Simulation summary

BaTbAgTe$_{3}$ in Cmcm
functional: r²SCANh
remark: 4f moments left out
total spin moment: 0.00 μB/formula unit

NiC$_{2}$N$_{2}$Se$_{2}$ in C2/m
functional: rVV10
remark: another spin order may be lower
net moment per formula unit: 2.00 μB

awaruite (FeNi$_{3}$)
functional: BLYP
magnetic moment: 4.68 μB/formula unit

Ag$_{2}$HgSiS$_{4}$ in Pc
functional: r2SCAN meta-GGA
magnetic moment: 0.00 μB/formula unit

GdRh$_{5}$H$_{3}$ in P31m
functional: r2SCAN meta-GGA
magnetic moment: 6.95 μB/formula unit

Y$_{2}$Zn$_{2}$Te in P$\bar{6}$m2
functional: r²SCAN+rVV10
magnetic moment per formula unit: 0.00 μB

MgBe$_{2}$N$_{2}$ in Pnma
functional: r²SCAN+rVV10
magnetic moment: 0.00 μB per formula unit

alpha-SrGeO$_{3}$
functional: HSE06 hybrid DFT
magnetic moment: 0.00 μB/formula unit

CrPd15Sn4 in P4/mmm
functional: r2SCAN meta-GGA
net magnetic moment: 0.00 μB per formula unit

Tb$_{4}$Ti$_{3}$O$_{12}$ in R$\bar{3}$
functional: r2SCAN meta-GGA
remark: 4f moments left out
magnetic moment: 0.00 μB per formula unit

PbAuInO$_{5}$ in Ccce
functional: r²SCAN+rVV10
total spin moment: 0.00 μB/formula unit

YNiSi2 in Cmcm
functional: DFT (PBE)
net magnetic moment: 0.00 μB per formula unit